According to r²SCAN-L, tetragonal SrTiN2 in I-42d, tetragonal has a cell volume of 249.6 Å³ and a number of formula units Z of 4.